Computed values

When Cu3TaTeS3 (R3m) is calculated with r2SCAN, the phonon cutoff frequency is 420 cm⁻¹, the highest LO phonon frequency at Γ is 420 cm⁻¹, the first moment of the normalized phonon density of states is 186 cm⁻¹, the Debye temperature θD from the average phonon frequency is 356 K, the max. phononic bandgap width is 135 cm⁻¹ and the zero-point energy correction is 34.6 meV atom⁻¹.
When Ca2AlCrO5 (Ima2) is calculated with r²SCAN+U, the phonon cutoff frequency is 896 cm⁻¹, the highest LO phonon frequency at Γ is 888 cm⁻¹, the first moment of the normalized phonon density of states is 383 cm⁻¹, the Debye temperature θD from the average phonon frequency is 735 K, the max. phononic bandgap width is 0 cm⁻¹ and the zero-point energy correction is 71.3 meV atom⁻¹.
We ran r²SCAN+rVV10 on CrMoSe2S2 (P-6m2) (remark: may be too low, without LO-TO splitting) and found that its phonon cutoff frequency is 463 cm⁻¹.
We ran r²SCAN+U on Ba3NiTa2O9 (P-3m1) and found that its phonon cutoff frequency is 823 cm⁻¹, its highest LO phonon frequency at Γ is 814 cm⁻¹, its first moment of the normalized phonon density of states is 305 cm⁻¹, its Debye temperature θD from the average phonon frequency is 586 K, its max. phononic bandgap width is 51 cm⁻¹ and its zero-point energy correction is 56.8 meV atom⁻¹.
When SmBS3 (Pna21) is calculated with r2SCAN, the phonon cutoff frequency is 897 cm⁻¹, the highest LO phonon frequency at Γ is 897 cm⁻¹, the first moment of the normalized phonon density of states is 298 cm⁻¹, the Debye temperature θD from the average phonon frequency is 572 K, the max. phononic bandgap width is 347 cm⁻¹ and the zero-point energy correction is 55.4 meV atom⁻¹.
When Ba2CaF8 (C2/m) is calculated with r2SCAN (remark: has imaginary modes; may be too low, without LO-TO splitting), the phonon cutoff frequency is 390 cm⁻¹.
When Tl6SCl4 (P4/mnc) is calculated with r²SCAN+rVV10, the phonon cutoff frequency is 246 cm⁻¹, the highest LO phonon frequency at Γ is 242 cm⁻¹, the first moment of the normalized phonon density of states is 82 cm⁻¹, the Debye temperature θD from the average phonon frequency is 157 K, the max. phononic bandgap width is 27 cm⁻¹ and the zero-point energy correction is 15.2 meV atom⁻¹.
We ran r2SCAN on SrSiO3 (strontium metasilicate) (P-1) and found that its phonon cutoff frequency is 1088 cm⁻¹, its highest LO phonon frequency at Γ is 1085 cm⁻¹, its first moment of the normalized phonon density of states is 436 cm⁻¹, its Debye temperature θD from the average phonon frequency is 836 K, its max. phononic bandgap width is 105 cm⁻¹ and its zero-point energy correction is 81.1 meV atom⁻¹.
When Tl2Pt(CN)4 (P21/c) is calculated with r2SCAN, the phonon cutoff frequency is 2210 cm⁻¹, the first moment of the normalized phonon density of states is 467 cm⁻¹, the Debye temperature θD from the average phonon frequency is 896 K, the max. phononic bandgap width is 1638 cm⁻¹, the zero-point energy correction is 86.9 meV atom⁻¹ and the cv at 298 K is 0.294 J/g·K.
When Cu3Nb(PO4)4 (Pm) is calculated with r2SCAN (remark: has imaginary modes; may be too low, without LO-TO splitting), the phonon cutoff frequency is 1233 cm⁻¹.
When MgTiRhAl (F-43m) is calculated with r2SCAN, the phonon cutoff frequency is 411 cm⁻¹, the first moment of the normalized phonon density of states is 238 cm⁻¹, the Debye temperature θD from the average phonon frequency is 456 K, the max. phononic bandgap width is 19 cm⁻¹, the zero-point energy correction is 44.2 meV atom⁻¹ and the cv at 298 K is 0.437 J/g·K.
When ZrCuGeAs (P4/nmm) is calculated with r2SCAN, the phonon cutoff frequency is 238 cm⁻¹, the first moment of the normalized phonon density of states is 165 cm⁻¹, the Debye temperature θD from the average phonon frequency is 317 K, the max. phononic bandgap width is 0 cm⁻¹, the zero-point energy correction is 30.7 meV atom⁻¹ and the cv at 298 K is 0.312 J/g·K.
We ran r²SCAN+U on MgFe(SeO4)2 (I-4m2) and found that its phonon cutoff frequency is 963 cm⁻¹, its highest LO phonon frequency at Γ is 957 cm⁻¹, its first moment of the normalized phonon density of states is 386 cm⁻¹, its Debye temperature θD from the average phonon frequency is 741 K, its max. phononic bandgap width is 320 cm⁻¹ and its zero-point energy correction is 71.8 meV atom⁻¹.